| Crystal | Space group | Case | Functional | Remark | Result |
|---|---|---|---|---|---|
| PrNaCs2F6 | Fm-3m, cubic | - | r2SCAN | - | mean electron mass 0.47 electron masses |
| RbLi2CuSe2 | I4/mmm | - | r2SCAN + SOC | - | valence spin splitting 0.00 meV; valence spin splitting coefficient α 0.00 eV Å; conduction spin splitting 0.00 meV; conduction spin splitting coefficient α 0.00 eV Å |
| Sr5O4 | P4/nmm, tetragonal | - | r2SCAN | - | energy of formation -2.6 eV per atom |
| RuNb2O6 | I4/mmm | - | r2SCAN | the magnetic order is undecided | net moment 0.0 μB per atom |
| Ir3Ca2As4 | P4mm, tetragonal | uniaxially strained by +0.75% along [001] | MS2 | doubtful | density of states within about 0.2 eV of the Fermi level 0.393 states/eV per atom |
| Sn4CuPt3Ba2 | P-4m2, tetragonal | - | r2SCAN | - | plasma frequency 4.17 eV; rms Fermi velocity 5.79 ×10⁵ m/s; resistivity times mean free path 17.5 ×10⁻¹⁶ Ω m²; lowest plasma frequency 3.32 eV; highest plasma frequency 4.54 eV; resistivity times mean free path along best axis 14.2 ×10⁻¹⁶ Ω m² |
| TlPaBr6 | R-3 | - | HSE06 | - | calculated least direct gap 3.04 eV; calculated band gap with spin-orbit coupling 2.82 eV; calculated least direct gap with spin-orbit coupling 2.82 eV |
| kieserite-type CoSeO4·H2O | - | - | r2SCAN+U | - | gap slope with pressure -2.2 meV/GPa; calculated gap slope with log volume 0.11 eV; calculated least direct gap slope with log volume 0.11 eV; log moment slope with log volume 0.01; hydrostatic bulk modulus 50.5 GPa |